Computed values

* Li2MoO4 [Fd-3m]: PET-OMAD-S (machine-learned potential) conventional cell volume (Z = 8) 591.2 Å³, volume per atom 10.56 Å³
* MgCd3S2Se2 [Fmm2]: r²SCAN+D4 conventional cell volume 834.2 Å³, number of formula units Z 4
* cubic Fe [No. 227]: MEAM (force field) conventional cell volume (24 atoms) 296.0 Å³
* Zr4NbC5 [I4/m]: GGA-PBEsol conventional cell volume 246.7 Å³, number of formula units Z 2
* Zn4CdS3Te2 [P1]: r²SCAN conventional cell volume (10 atoms) 239.0 Å³
* cubic NaRa4B3N6 [No. 229]: r²SCAN conventional cell volume (28 atoms) 533.7 Å³
* cubic sodium zinc hydride (NaZnH3) [No. 221]: r²SCAN conventional cell volume 47.76 Å³, number of atoms in the cell 5
* orthorhombic Al3B3N5P [No. 38]: GGA-PBE conventional cell volume (24 atoms) 266.6 Å³
* A15 Mo3Pt [Pm-3n]: r²SCAN+rVV10 conventional cell volume (8 atoms) 122.9 Å³, volume per atom 15.36 Å³
* orthorhombic iron antimonide (FeSb) [No. 63]: GGA-PBEsol conventional cell volume (Z = 4) 134.5 Å³
* cubic MgCu2Sn intermetallic [No. 225]: GGA-PBE conventional cell volume 264.6 Å³, number of atoms in the cell 16, volume per atom 16.54 Å³
* hexagonal magnesium zinc beryllium oxide (MgZnBeO3) [No. 182]: r²SCAN conventional cell volume (12 atoms) 109.1 Å³, volume per atom 9.090 Å³
* orthorhombic cesium lead fluoride (CsPbF3) [No. 62]: r²SCAN+rVV10 conventional cell volume 435.8 Å³, number of formula units Z 4
* cubic yttrium chloride (YCl3) [No. 221]: GGA-PBE conventional cell volume (Z = 1) 146.8 Å³
* AlBNSb [P-6m2]: PET-OMAD-S+D3(BJ) (machine-learned potential) conventional cell volume (Z = 1) 60.32 Å³
* monoclinic AlSiP [No. 8]: LDA conventional cell volume 241.5 Å³, number of formula units Z 4, volume per atom 20.13 Å³
* InO(OH) [Pmn21]: r²SCAN+rVV10 conventional cell volume 79.44 Å³, number of formula units Z 2
* cubic yttrium niobium oxide (YNbO4) [No. 216]: WC conventional cell volume 767.9 Å³, number of formula units Z 4
* hexagonal calcium selenide (CaSe) [No. 194]: LDA conventional cell volume 99.12 Å³, number of formula units Z 2
* orthorhombic Li2HfSe2S [No. 71]: r²SCAN+rVV10 conventional cell volume (12 atoms) 228.7 Å³, volume per atom 19.06 Å³
* Al2SeS [P-6m2]: PBE+D3(BJ) conventional cell volume 183.5 Å³, number of formula units Z 2, volume per atom 22.94 Å³
* Cs2PuO2Br4 [C2/m]: r²SCAN+rVV10 conventional cell volume (18 atoms) 574.9 Å³, volume per atom 31.94 Å³
* rhombohedral lithium calcium osmium oxide (LiCa3OsO6) [No. 167]: vdW-DF3-opt2 conventional cell volume (hexagonal axes) 790.0 Å³, number of formula units Z 6, volume per atom 11.97 Å³
* cubic perovskite CsHgF3 [No. 221]: LDA conventional cell volume (Z = 1) 90.79 Å³, volume per atom 18.16 Å³
* tetragonal indium aluminum phosphide (In3AlP4) [No. 121]: HSE conventional cell volume 387.7 Å³, number of formula units Z 2
* orthorhombic scandium hafnium titanium oxide (Sc4HfTiO10) [No. 38]: GGA-PBEsol conventional cell volume 410.4 Å³, number of formula units Z 2
* Mg2SiO4 [P-3m1]: LDA conventional cell volume (Z = 2) 141.5 Å³
* orthorhombic IrGeP [No. 31]: HISS conventional cell volume 92.95 Å³, number of atoms in the cell 6
* orthorhombic rhodium ruthenium oxide (RhRuO4) [No. 65]: r²SCAN conventional cell volume 124.6 Å³, number of atoms in the cell 12
* monoclinic lithium technetium oxide (Li3TcO5) [No. 11]: r²SCAN+rVV10 conventional cell volume 198.0 Å³, number of formula units Z 2
* rock-salt BaS: HSE conventional cell volume 263.3 Å³, number of atoms in the cell 8
* LiMg7 [P-6m2]: GGA-PBE conventional cell volume (Z = 1) 178.2 Å³